DFT results

| compound | space group | method | remark | result |
|---|---|---|---|---|
| hexagonal nickel hafnium germanide Ni2HfGe | P63/mmc | DFT (r2SCAN) | - | cell volume per atom 14.0 Å^3/atom |
| monoclinic thallium neodymium dysprosium sulfide Tl3Nd2DyS6 | C2/m | r2SCAN+rVV10 shifted to the HSE06 gap | 4f levels left out | calculated E_onset − E_g 0.83 eV; photon energy hν at the 10 per micron onset of direct absorption 3.75 eV; direct optical absorption coefficient α at λ = 589 nm 0.00 per μm; theoretical maximum power conversion efficiency of a 0.5 μm thick solar cell from direct absorption 3.1 % |
| half-Heusler NiTbSb | - | DFT (r2SCAN) | - | average Bader charge of Tb 1.50 e; average Bader charge of Ni -0.69 e; average Bader charge of Sb -0.81 e |
| tetragonal calcium palladium silver antimonide Ca2Pd4AgSb3 | P-4m2 | DFT (r2SCAN) | - | real dielectric function ε_1(633 nm) -5.3; ε″(633 nm) 9.5 |